With PET-MAD-S 1.6 (machine-learned potential), we obtain for ordered In₀.₅Al₀.₅Si (space group P4/mmm) a ΔE_f of 0.4 eV/atom.
With DFT-r2SCAN, we obtain for Ba3Sr6Ca (space group P21/m) a ΔE_f of 0.0 eV/atom.